DFT results

hcp Ru in P63/mmc, +3% uniaxial strain along [0001], other dimensions held; EAM (force field); wavenumber of the lowest-lying optical phonon at the Brillouin zone centre (negative if imaginary) 179.8 cm-1
SnCdTlKS4 in I222; DFT-PBEsol; wavenumber of the lowest-lying optical phonon at the Brillouin zone centre (negative if imaginary) 31.28 cm-1; ⟨ε∞⟩ 6.719; long-wavelength index of refraction (isotropic average) 2.592
NaH3N3C3O3Cl in R3m, -2.25% equibiaxial strain in (0001); DFT-PBEsol; wavenumber of the lowest-lying optical phonon at the Brillouin zone centre (negative if imaginary) 34.69 cm-1; ⟨ε∞⟩ 2.361; long-wavelength index of refraction (isotropic average) 1.537; ne − no -0.260
Co2Al2Si in P-3m1, +2% uniaxial strain along [0001]; DFT-r2SCAN; wavenumber of the lowest-lying optical phonon at the Brillouin zone centre (negative if imaginary) 225.8 cm-1